{"compound": "BaSrTi2O6", "space_group": "Fm-3m", "method": "PBE+D3", "formation energy [eV per atom]": -3.20}
{"compound": "YGeSi", "space_group": "#63", "method": "r²SCAN", "formation energy [eV per atom]": -0.60}